First-principles data

Within r2SCAN, thallium antimonide (TlSb) in P63mc is found to have a magnetic moment of 0.00 μB/formula unit.
Within r2SCAN, barium copper gallium sulfide (BaCu2GaS4) in I-42m is found to have a magnetic moment of 0.00 μB/formula unit.
Within r2SCAN, zirconium phosphide (Zr3P) in I-4 is found to have a magnetic moment of 0.00 μB/formula unit.
Within HISS, Ba3CaFe2Se9 in P3m1 (remark: not the ground state) is found to have a magnetic moment of 0.26 μB/formula unit.
lanthanum nickel phosphide (LaNi5P3) in Cmcm was studied in PBE, where its magnetic moment equals 0.00 μB/formula unit.
calcite-type VBO3 in R-3c was studied in BLYP, where its magnetic moment equals 2.0 μB/formula unit.
manganese titanium phosphide (MnTiP2) in P-3m1 was studied in PBE (remark: another spin order may be lower), where its magnetic moment equals 2.55 μB/formula unit.
the Pt-Ag compound PtAg in P-6m2 was studied in r2SCAN, where its magnetic moment equals 0.00 μB/formula unit.
A-site-ordered perovskite SrCu3Sn4O12 was studied in LDA, where its magnetic moment equals 3.0 μB/formula unit.
the Sc-Pt compound ScPt3 in P63/mmc was studied in PBE, where its magnetic moment equals 0.00 μB/formula unit.
cubic perovskite CaRuO3 was studied in HSE06 (remark: another spin order may be lower), where its magnetic moment equals 1.99 μB/formula unit.
LiNi3(PO4)2 in P-1 was studied in r2SCAN+U, where its magnetic moment equals 0.00 μB/formula unit.
AsVSe4 in P-6m2 was studied in optB88-vdW (remark: another spin order may be lower), where its magnetic moment equals 0.97 μB/formula unit.
Within r2SCAN+U, Fe2GaCrO6 in Pc is found to have a magnetic moment of 0.00 μB/formula unit.
Within PBE, RuB2-type OsB2 is found to have a magnetic moment of 0.00 μB/formula unit.
Within r2SCAN+U, CoAs2O7 in C2 is found to have a magnetic moment of 0.00 μB/formula unit.
Mg13Ti5O12N6 in C2/m was studied in r2SCAN, where its magnetic moment equals 0.00 μB/formula unit.
Within r2SCAN, titanium cobalt iridium silicide (TiCoIrSi) in F-43m is found to have a magnetic moment of 2.0 μB/formula unit.
the Ti-Fe-Ga compound Ti5Fe4Ga in P4/mmm was studied in r2SCAN, where its magnetic moment equals 1.87 μB/formula unit.
Within HSE06, Ge7Se in P2/m is found to have a magnetic moment of 0.00 μB/formula unit.
Within r2SCAN, KC2N2I in C2/m is found to have a magnetic moment of 0.00 μB/formula unit.
Within r2SCAN+rVV10, BeSnSb2 in I-42d is found to have a magnetic moment of 0.00 μB/formula unit.
Within r2SCAN, YScF6 in P21/m is found to have a magnetic moment of 0.00 μB/formula unit.
Mn2InN in P63/mmc was studied in PBEsol+SOC (remark: not the ground state), where its magnetic moment equals 3.29 μB/formula unit.
Within PBE, titanium osmium silicide (TiOsSi) in Ima2 is found to have a magnetic moment of 0.00 μB/formula unit.
Within r2SCAN, the La-Au-Sn compound La4Au3Sn in Pmm2 is found to have a magnetic moment of 0.30 μB/formula unit.
Within SCAN, lead lanthanum iron oxide (PbLaFe2O6) in R32 (remark: another spin order may be lower) is found to have a magnetic moment of 8.02 μB/formula unit.
thallium molybdenum telluride (Tl2Mo3Te3) in Cmcm was studied in r2SCAN+rVV10, where its magnetic moment equals 0.00 μB/formula unit.
Within r2SCAN, potassium platinum hafnium telluride (KPtHfTe3) in P21/m is found to have a magnetic moment of 0.00 μB/formula unit.
the Ba-La-Pt compound Ba2La3Pt3 in P63/mcm was studied in r2SCAN+rVV10, where its magnetic moment equals 0.00 μB/formula unit.
silver copper fluoride (AgCuF4) in P21/c was studied in r2SCAN, where its magnetic moment equals 0.00 μB/formula unit.
Within r2SCAN, hafnium rhodium boride (Hf3RhB4) in Pmmm is found to have a magnetic moment of 0.00 μB/formula unit.